| crystal | space group | case | functional | result |
|---|---|---|---|---|
| CuGaTeS | Cc | at 300 K | r²SCAN | a-axis lattice thermal conductivity 8.0 W/mK; b-direction phonon thermal conductivity k_ph 7.1 W/mK; lattice thermal conductivity κ_l in the c direction 8.6 W/mK |
| monoclinic AsP₃ | Cm | T = 600 K | r²SCAN+rVV10 | a-axis lattice thermal conductivity 4.0 W/mK; b-direction phonon thermal conductivity k_ph 19 W/mK; lattice thermal conductivity κ_l in the c direction 12 W/mK |
| Mg2PdF8 | C2/m | at 300 K | r²SCAN | a-axis lattice thermal conductivity 5.3 W/mK; b-direction phonon thermal conductivity k_ph 7.5 W/mK; lattice thermal conductivity κ_l in the c direction 5.7 W/mK |
| SrSi2O5 | Cmce | at 300 K | r²SCAN | κ_ph 6.1 W/mK; phonon thermal conductivity of the isotopically pure crystal 6.1 W/mK; lattice thermal conductivity κ_L for 100 nm grains 4.4 W/mK; thermal diffusivity of the lattice 2.3 mm²/s; C_V/V 2.62 MJ/(m³ K); heat-capacity-weighted anharmonic phonon linewidth as a percentage of frequency 1.6 |
| BaCaSi | Pnma | at 600 K | r²SCAN | κ_ph 1.0 W/mK; phonon thermal conductivity of the isotopically pure crystal 1.0 W/mK; lattice thermal conductivity κ_L for 100 nm grains 0.81 W/mK; thermal diffusivity of the lattice 0.81 mm²/s; C_V/V 1.24 MJ/(m³ K); heat-capacity-weighted anharmonic phonon linewidth as a percentage of frequency 4.4 |
| hexagonal CsSmO₂ | P6₃/mmc | T = 300 K | r²SCAN | κ_ph 6.1 W/mK; phonon thermal conductivity of the isotopically pure crystal 6.1 W/mK; lattice thermal conductivity κ_L for 100 nm grains 4.5 W/mK; thermal diffusivity of the lattice 3.2 mm²/s; C_V/V 1.90 MJ/(m³ K); heat-capacity-weighted anharmonic phonon linewidth as a percentage of frequency 2.5 |
| monoclinic MgGa₂TeO₆ | C2/c | T = 600 K | r²SCAN | κ_ph 3.7 W/mK; phonon thermal conductivity of the isotopically pure crystal 3.8 W/mK; lattice thermal conductivity κ_L for 100 nm grains 3.0 W/mK; thermal diffusivity of the lattice 1.2 mm²/s; C_V/V 3.19 MJ/(m³ K); heat-capacity-weighted anharmonic phonon linewidth as a percentage of frequency 3.9 |
| orthorhombic Ga₂GeO₄ | Ama2 | T = 300 K | r²SCAN | κ_ph 4.6 W/mK; phonon thermal conductivity of the isotopically pure crystal 4.6 W/mK; lattice thermal conductivity κ_L for 100 nm grains 3.0 W/mK; thermal diffusivity of the lattice 2.1 mm²/s; C_V/V 2.15 MJ/(m³ K); heat-capacity-weighted anharmonic phonon linewidth as a percentage of frequency 2.7 |
| tetragonal Al₂SiS | I4̄2d | T = 300 K | r²SCAN | κ_ph 24 W/mK; phonon thermal conductivity of the isotopically pure crystal 24 W/mK; lattice thermal conductivity κ_L for 100 nm grains 12 W/mK; thermal diffusivity of the lattice 15 mm²/s; C_V/V 1.62 MJ/(m³ K); heat-capacity-weighted anharmonic phonon linewidth as a percentage of frequency 0.85 |
| BaAu2O4 | I41/a | at 600 K | r²SCAN | a-axis lattice thermal conductivity 5.1 W/mK; b-direction phonon thermal conductivity k_ph 5.1 W/mK; lattice thermal conductivity κ_l in the c direction 6.3 W/mK |
| triclinic RbAu(SO₄)₂ | P1̄ | T = 300 K | r²SCAN | κ_ph 1.2 W/mK; phonon thermal conductivity of the isotopically pure crystal 1.2 W/mK; lattice thermal conductivity κ_L for 100 nm grains 1.1 W/mK; C_V/V 1.86 MJ/(m³ K) |
| Be2TeSe | I-42d | at 600 K | r²SCAN | a-axis lattice thermal conductivity 20 W/mK; b-direction phonon thermal conductivity k_ph 20 W/mK; lattice thermal conductivity κ_l in the c direction 20 W/mK |